[r2SCAN+rVV10] monoclinic LaNbO4(110) covered by B20 PdGa(100): shortest film–substrate distance = 1.95 Å, interface dipole potential = 1.73 eV
[r²SCAN] hexagonal Nb3SnS6 (P63/mcm): reflectance at 450 nm = 38 %, reflectance at 550 nm = 38 %, reflectance at 633 nm = 39 %, reflectance at 650 nm = 38 %
[r²SCAN] Ti2InB2 (Cmmm): number of electrons in occupied 3d states per Ti atom = 2.9, centre of gravity of the occupied Ti 3d states with respect to the Fermi energy = -2.45 eV, number of electrons in occupied 5s states per In atom = 1.0, centre of gravity of the occupied In 5s states with respect to the Fermi energy = -6.98 eV, number of electrons in occupied 5p states per In atom = 2.3, centre of gravity of the occupied In 5p states with respect to the Fermi energy = -3.75 eV
[r2SCAN+rVV10] trigonal SbTe2Se6 (P-31m): photon-energy span of the hyperbolic band = 0.01 eV, metric chroma (C*) = 4, color coordinate L* = 78, a* (redness/greenness) = -1, CIE 1976 colour parameter b* = -4, minimum plasma energy over polarizations = 1.73 eV
[r2SCAN+rVV10] La8As3Se5 (R-3m): reflectance at 450 nm = 24 %, reflectance at 550 nm = 20 %, reflectance at 633 nm = 11 %, reflectance at 650 nm = 9 %
[HSE06] triclinic Nb2Li8O9 (P-1), Nb_Li defect, 2i Wyckoff site with reduced coordinates (0.29, 0.63, 0.05) (remark: further charges may be stable): charge-state transition level (0/-) referenced to the VBM = 4.58 eV, charge-state transition level (0/-) under the CBM = 0.36 eV, charge-state transition level (-/2-) referenced to the VBM = 4.80 eV, charge-state transition level (-/2-) under the CBM = 0.14 eV
[r²SCAN] tetragonal Mg3As2O8 (I-4): average volume of magnesium atoms by Bader partitioning = 4.7 Å3, average volume of arsenic atoms by Bader partitioning = 7.4 Å3, average volume of oxygen atoms by Bader partitioning = 14.5 Å3
[r²SCAN] trigonal Zr2O (P-3m1): electrical resistivity due to phonon scattering at 300 K in the direction of highest conductivity (r²SCAN plus any spin-orbit coupling correction) = 14.15 μΩ-cm
[r2SCAN, of the electrons alone, at long wavelengths] monoclinic Al4CdO7 (C2/c): Δn = 0.041, index of refraction (n) = 1.692
[r²SCAN] monoclinic GaIn2Mg8 (C2/m): real part of the relative permittivity at 633 nm = -34, imaginary part of the dielectric function at 633 nm = 17
[r²SCAN] AcPt2Si2 (P4/nmm): density of states at the Fermi level = 0.51 per eV per atom
[HSE06] a-Si4N2O5, Al_Si defect (remark: this method missed its lab check in oxides; a learned potential made the glass; HSE06 spreads holes too much in silica): std. dev. over sites, vertical level vs. VBM, 0 → -1 = 0.26 eV
[r²SCAN] amorphous HfO2 covered by Au3Al (remark: a learned potential made the glass): vacuum work function of the electrode cleaved from the insulator = 4.55 eV, rigid work of separation = 1.36 J m-2
[r2SCAN+rVV10] C10H32CuN2O14P4 (P-1): number of electrons in occupied 2p states per N atom = 3.9, occupied N 2p band centre relative to the VBM = -7.42 eV, number of electrons in occupied 1s states per H atom = 0.6, occupied H 1s band centre relative to the VBM = -5.31 eV, number of electrons in occupied 3d states per Cu atom = 9.2, occupied Cu 3d band centre relative to the VBM = -1.50 eV
[r2SCAN+rVV10] monoclinic PuTlCl4 (C2/c): shortest Pu–Cl distance = 2.65 Å, shortest Tl–Cl distance = 3.08 Å
[PBEsol+U] monoclinic NiP2O6 (C2/m), constrained to the NiV2O6 lattice: net spin moment = 0.22 μ_B/atom
[r²SCAN] hexagonal Al6Y2La (P6/mmm): product of resistivity and electron mean free path along the least favourable axis = 22.3 ×10⁻¹⁶ Ω m²
[r2SCAN+rVV10] monoclinic SiSeBr (P2/m): VB1–VB2 splitting = 0.71 eV
[DD-RSH-CAM] pyroxene ZnCaGe2O6, Li_Zn defect (remark: further charges may be stable): charge-state transition level (0/-) referenced to the VBM = 2.01 eV, charge-state transition level (0/-) under the CBM = 4.34 eV
[r²SCAN] monoclinic Cu2Ba2SbO6 (C2/m): net spin moment = 0.09 μ_B/atom
[r2SCAN+rVV10 shifted to the HSE06 gap] Cs2PtBr4Cl2 (I4/mmm): calculated optical absorption onset relative to Eg = 0.80 eV, direct absorption onset at α = 10 μm⁻¹ = 3.17 eV, α_dir(589 nm) = 0.00 per μm, theoretical maximum power conversion efficiency of a 0.5 μm thick solar cell from direct absorption = 4.5 %
[r²SCAN] tetragonal Ga4Ir5Mo (P4/mmm): reflectance at 450 nm = 49 %, reflectance at 550 nm = 50 %, reflectance at 633 nm = 58 %, reflectance at 650 nm = 58 %
[r²SCAN] V5Ga (Cmmm) (remark: metallic, and in good metals electrons carry most of the heat): ratio of bulk modulus to shear modulus = 1.99, longitudinal wave speed cL = 6.10 km/s, transverse sound velocity = 3.35 km/s, Debye velocity = 3.73 km/s, Debye temperature (ΘD) = 464 K, minimum lattice thermal conductivity = 1.2 W m-1 K-1
[PBEsol + SOC] trigonal Hf2N (P-3m1): λ = 0.62, partial λ of the lowest three phonon branches relative to λ_tot = 56 %, superconducting transition temperature = 3.2 K, superconducting critical temperature Tc (anisotropic calculation) = 4.0 K, superconducting transition temperature from the McMillan formula = 3.7 K, superconducting transition temperature from the Allen–Dynes formula = 3.8 K
[r2SCAN+rVV10] triclinic PuAgLi2Cl8 (P-1): shortest Li–Cl distance = 2.45 Å, shortest Ag–Cl distance = 2.47 Å, shortest Pu–Cl distance = 2.57 Å
[GGA-PBEsol] orthorhombic GaY (Cmcm), -2% [100] uniaxial strain: density of states within about 0.2 eV of the Fermi energy = 0.910 states/eV per atom, avg. Fermi velocity vF = 2.906 10⁵ m/s, E(ε) − E(0) = 2.210 meV per atom, uniaxial stress σ (positive in tension) = -1.355 GPa
[r²SCAN] tetragonal Cu2BaS2 (I41/amd), -3% (001) biaxial strain: ε(0) = 13.2
[Meep, on r2SCAN with the gap of HSE06] ZrTiO4 (Pca21): metalens zone efficiency at 365 nm = 83 %
[DD-r2SCANH] LaTaO4 (Pbca), -1.2% biaxial strain in the (001) plane: calculated band gap = 4.93 eV
[r²SCAN] InSb2Te4 (R-3m): critical temperature for superconductivity with Coulomb parameter μ* = 0.10 = 7.4 K, critical temperature for superconductivity with Coulomb parameter μ* = 0.16 = 5.5 K
[r2SCAN+U] triclinic Mn12O7F17 (P1): Mn 3d PDOS at EF (states/eV/Mn atom) = 0.24, O 2p PDOS at EF (states/eV/O atom) = 0.21, F 2p PDOS at EF (states/eV/F atom) = 0.037
[r²SCAN] CuP2TeO8 (P21/m): E_form = -1.76 eV per atom